compound & space group & method & DOS at the Fermi level [per eV per atom] \\
\hline
intermetallic TaVPt$_{2}$ & P4/mmm & r²SCAN & 0.68 \\
strontium zinc tin germanide (Sr$_{2}$Zn$_{3}$SnGe$_{4}$) & P$\bar{4}$m2 & r²SCAN & 0.21 \\
Y$_{8}$PtTe$_{4}$Se$_{3}$ & R$\bar{3}$m & r2SCAN+rVV10 & 0.37 \\
intermetallic Sc$_{3}$Zr$_{2}$ & C2/m & r²SCAN & 0.82 \\
intermetallic Pd$_{4}$Cu$_{4}$Au$_{3}$ & Immm & r²SCAN & 0.28 \\
intermetallic La$_{3}$RhCu & P2$_{1}$/c & r²SCAN & 0.82 \\
TiFeGa5 & P4/mmm & r²SCAN & 0.35 \\
titanium iridium antimonide (Ti$_{4}$IrSb$_{2}$) & I4/mcm & r²SCAN & 0.47 \\
intermetallic Ba$_{3}$Sr$_{3}$Ca & C2/m & r²SCAN & 1.10 \\
Mn$_{2}$Co$_{5}$SiB$_{2}$ & P4/mbm & r²SCAN & 0.41 \\
intermetallic Y$_{4}$RuRh & C2/c & r²SCAN & 0.63 \\
RhPdPtSn & Pmmm & r²SCAN & 0.96 \\
intermetallic LaPd$_{4}$In$_{6}$ & I$\bar{4}$2m & r²SCAN & 0.33 \\
intermetallic Sr$_{4}$Pd$_{2}$Bi$_{5}$ & P2/m & r2SCAN+rVV10 & 0.39 \\
Ag4Ga & Fdd2 & r²SCAN & 0.25 \\
intermetallic Zr$_{2}$MoPt & P4/mmm & r²SCAN & 0.63 \\
Ta4Mo3Mn & P4/mmm & r²SCAN & 0.55 \\
Y$_{4}$AsTeSe$_{2}$ & P2/m & r2SCAN+rVV10 & 0.38 \\
intermetallic Mg$_{4}$AgGa$_{5}$ & P4/mmm & r²SCAN & 0.31 \\
intermetallic Hf$_{2}$Au$_{2}$Zn$_{15}$ & R$\bar{3}$m & r²SCAN & 0.23 \\
La2Rh5Zn12 & R-3m & r²SCAN & 0.45 \\
intermetallic YRhPt$_{2}$ & P4/mmm & r²SCAN & 0.94 \\
francium cadmium zinc fluoride (Fr$_{2}$CdZn$_{3}$F$_{12}$) & R$\bar{3}$m & r²SCAN & 0.23 \\
yttrium zinc silicide (YZn$_{4}$Si$_{2}$) & Cmmm & r²SCAN & 0.25 \\